DFT results

## intermetallic Mg₁₂PdIn₃ (space group P4/mmm)
r²SCAN results
interband ε2 (0.5 eV): 119
interband ε2 (0.75 eV): 77
interband ε2 (1 eV): 49
interband ε2 (1.25 eV): 43
interband ε2 (1.5 eV): 35
interband ε2 (2 eV): 13

## intermetallic ScIrPdIn (space group F4̄3m)
r²SCAN results
interband ε2 (0.5 eV): 45
interband ε2 (0.75 eV): 51
interband ε2 (1 eV): 32
interband ε2 (1.25 eV): 13
interband ε2 (1.5 eV): 12
interband ε2 (2 eV): 10

## In₄Sb₃As (space group P4̄3m)
r²SCAN+rVV10 results
interband ε2 (0.5 eV): 2.6
interband ε2 (0.75 eV): 2.7
interband ε2 (1 eV): 3.0
interband ε2 (1.25 eV): 3.6
interband ε2 (1.5 eV): 5.7
interband ε2 (2 eV): 11

## intermetallic Sr₂AgZn₃Sn₄ (space group P4̄m2)
r²SCAN results
interband ε2 (3 eV): 19
interband ε2 (5 eV): 5.2

## MgZr2Ga2 (space group P4/mbm)
r²SCAN results
interband ε2 (0.5 eV): 36
interband ε2 (0.75 eV): 39
interband ε2 (1 eV): 38
interband ε2 (1.25 eV): 33
interband ε2 (1.5 eV): 31
interband ε2 (2 eV): 21

## W₂MoTe₄S₂ (space group P3m1)
r²SCAN+rVV10 results
interband ε2 (0.5 eV): 0.03
interband ε2 (0.75 eV): 0.02
interband ε2 (1 eV): 0.04
interband ε2 (1.25 eV): 0.59
interband ε2 (1.5 eV): 6.1
interband ε2 (2 eV): 11

## scandium hafnium nitride (Sc₃Hf₄N₈) (space group C2/m)
r²SCAN results
interband ε2 (0.5 eV): 0.28
interband ε2 (0.75 eV): 0.23
interband ε2 (1 eV): 0.19
interband ε2 (1.25 eV): 0.27
interband ε2 (1.5 eV): 0.44
interband ε2 (2 eV): 0.93

## intermetallic Ti₂MoFe (space group P4/mmm)
r²SCAN results
interband ε2 (3 eV): 21
interband ε2 (5 eV): 11